Crystal	Space group	System	Theory	Remark	Result
NpFe2Si2	I4/mmm	biaxial ε_∥ = +4.5%, (001) plane	r²SCAN	doubtful: the cell isn't fully relaxed	net magnetic moment μ 1.8 μB per atom
Mo3Co3Al2	R32	-	PBEsol	without LO-TO splitting	highest phonon wavenumber at q = 0 (without LO–TO splitting) 337 cm-1